r²SCAN predicts that LaRhAg₂ in I4/mmm, no. 139 has an Ag 4d orbital occupancy per atom of 9.8 and a silver 4d band centre (filled states only, Fermi level at zero) of -4.81 eV.